r2SCAN meta-GGA run on Ag3Ca2 (space group R-3m) finished: electronic density of states at the Fermi level N(EF) = 0.41 per eV per atom
r2SCAN meta-GGA run on Au6AgCa2 (space group P-3m1) finished: electronic density of states at the Fermi level N(EF) = 0.46 per eV per atom
r2SCAN meta-GGA run on RhCoCaAs2 (space group I-4m2) finished: electronic density of states at the Fermi level N(EF) = 0.36 per eV per atom
r2SCAN meta-GGA run on ordered MoAs1.5P0.5 (space group Cm) finished: electronic density of states at the Fermi level N(EF) = 0.26 per eV per atom
r2SCAN meta-GGA run on WPaK2O6 (space group Fm-3m) finished: electronic density of states at the Fermi level N(EF) = 0.43 per eV per atom
r2SCAN meta-GGA run on RhMo2Ti8 (space group C2/m) finished: electronic density of states at the Fermi level N(EF) = 0.98 per eV per atom
r2SCAN meta-GGA run on GdFe2Ge2 (space group I4/mmm) finished: electronic density of states at the Fermi level N(EF) = 0.34 per eV per atom
r2SCAN meta-GGA run on Pd2Ir2La3Si4 (space group Immm) finished: electronic density of states at the Fermi level N(EF) = 0.61 per eV per atom
r2SCAN meta-GGA run on Pd5MgLaP2 (space group P4/mmm) finished: electronic density of states at the Fermi level N(EF) = 0.22 per eV per atom
r2SCAN meta-GGA run on RhMg2Si2 (space group C2/m) finished: electronic density of states at the Fermi level N(EF) = 0.26 per eV per atom
r2SCAN meta-GGA run on In2NiMg8 (space group Immm) finished: electronic density of states at the Fermi level N(EF) = 0.37 per eV per atom
r2SCAN meta-GGA run on AlIn2Ag (space group R3m) finished: electronic density of states at the Fermi level N(EF) = 0.32 per eV per atom
r2SCAN meta-GGA run on Al2Ga9Ag (space group C2/m) finished: electronic density of states at the Fermi level N(EF) = 0.34 per eV per atom
r2SCAN meta-GGA run on Bi4Pd15Y (space group P4/mmm) finished: electronic density of states at the Fermi level N(EF) = 0.59 per eV per atom
r2SCAN meta-GGA run on PtBi2S (space group R-3m) finished: electronic density of states at the Fermi level N(EF) = 0.41 per eV per atom
r2SCAN meta-GGA run on RuFe2Si (space group Pmmm) finished: electronic density of states at the Fermi level N(EF) = 0.42 per eV per atom
r2SCAN+rVV10 run on Y8GeAs3Te4 (space group R-3m) finished: electronic density of states at the Fermi level N(EF) = 0.34 per eV per atom
r2SCAN meta-GGA run on TlPdLa (space group P-62m) finished: electronic density of states at the Fermi level N(EF) = 0.71 per eV per atom
r2SCAN meta-GGA run on Al4NiMg (space group Pmma) finished: electronic density of states at the Fermi level N(EF) = 0.28 per eV per atom
r2SCAN meta-GGA run on YCu2As2O4Te2 (space group C2/m) finished: electronic density of states at the Fermi level N(EF) = 0.18 per eV per atom
r2SCAN meta-GGA run on Fe3Ti5 (space group P4/mmm) finished: electronic density of states at the Fermi level N(EF) = 0.72 per eV per atom
r2SCAN meta-GGA run on La3Sr3Si4 (space group Amm2) finished: electronic density of states at the Fermi level N(EF) = 0.23 per eV per atom
r2SCAN+rVV10 run on AuLa6As5 (space group C2/m) finished: electronic density of states at the Fermi level N(EF) = 0.48 per eV per atom
r2SCAN meta-GGA run on PtFe7N2 (space group Fm-3m) finished: electronic density of states at the Fermi level N(EF) = 0.38 per eV per atom
r2SCAN meta-GGA run on IrCoV2 (space group P4/mmm) finished: electronic density of states at the Fermi level N(EF) = 1.01 per eV per atom
r2SCAN meta-GGA run on Ir2LaGe4 (space group Pnma) finished: electronic density of states at the Fermi level N(EF) = 0.27 per eV per atom
r2SCAN meta-GGA run on Pt3Ni (space group Imm2) finished: electronic density of states at the Fermi level N(EF) = 0.95 per eV per atom
r2SCAN meta-GGA run on Ir2Ni15Y2 (space group R-3m) finished: electronic density of states at the Fermi level N(EF) = 0.94 per eV per atom
r2SCAN meta-GGA run on ScMgInSn (space group Pmmm) finished: electronic density of states at the Fermi level N(EF) = 0.45 per eV per atom
r2SCAN meta-GGA run on SnAl5Sr3Ba2 (space group P-6m2) finished: electronic density of states at the Fermi level N(EF) = 0.36 per eV per atom
r2SCAN meta-GGA run on Ga4Cu2NiY (space group R-3m) finished: electronic density of states at the Fermi level N(EF) = 0.37 per eV per atom
r2SCAN meta-GGA run on Al3CuSc6 (space group P2_1/m) finished: electronic density of states at the Fermi level N(EF) = 0.74 per eV per atom